Computed values

Crystal & Space group & Functional & Result \\
\hline
VI2 & R-3m & r2SCAN+U+rVV10 & magnitude of the spin contribution to the vanadium magnetic moment in the presence of SOC 2.70 μ_B \\
Rb2KUCl6 & C2/m & r2SCAN+U & magnitude of the spin contribution to the uranium magnetic moment in the presence of SOC 2.61 μ_B; net spin magnetisation including spin-orbit coupling 2.90 μB per formula unit \\
GdIrIn & P$\bar{6}$2m & r2SCAN & magnitude of the spin contribution to the gadolinium magnetic moment in the presence of SOC 7.05 μ_B \\
CmS & Fm$\bar{3}$m & r2SCAN & absolute local spin moment on curium including SOC 6.51 μ_B \\
BiMnBr$_5$ & C2/c & r2SCAN+U+rVV10 & magnitude of the spin contribution to the manganese magnetic moment in the presence of SOC 4.42 μ_B \\
K$_3$LiNp$_2$Te$_6$ & C2/m & r2SCAN+rVV10 & magnitude of the spin contribution to the neptunium magnetic moment in the presence of SOC 3.09 μ_B \\
U6ON5 & C2/m & r2SCAN & magnitude of the spin contribution to the uranium magnetic moment in the presence of SOC 1.43 μ_B \\
FeCo3Pt4 & Pmma & r2SCAN & magnitude of the spin contribution to the iron magnetic moment in the presence of SOC 3.34 μ_B; magnitude of the spin contribution to the cobalt magnetic moment in the presence of SOC 2.18 μ_B; magnitude of the spin contribution to the platinum magnetic moment in the presence of SOC 0.39 μ_B; net spin magnetisation including spin-orbit coupling 10.88 μB per formula unit \\
PuCu2P2 & P-3m1 & r2SCAN & magnitude of the spin contribution to the plutonium magnetic moment in the presence of SOC 4.21 μ_B \\
Rh$_6$Cu$_5$Sb & Cmmm & r2SCAN & magnitude of the spin contribution to the copper magnetic moment in the presence of SOC 0.15 μ_B; net spin magnetisation including spin-orbit coupling 3.55 μB per formula unit \\
WMnIr$_6$ & P4/mmm & r2SCAN & magnitude of the spin contribution to the manganese magnetic moment in the presence of SOC 3.71 μ_B; net spin magnetisation including spin-orbit coupling 3.63 μB per formula unit \\
CsMn$_2$GeI$_8$ & C2/m & r2SCAN+U+rVV10 & magnitude of the spin contribution to the manganese magnetic moment in the presence of SOC 4.46 μ_B; net spin magnetisation including spin-orbit coupling 9.09 μB per formula unit \\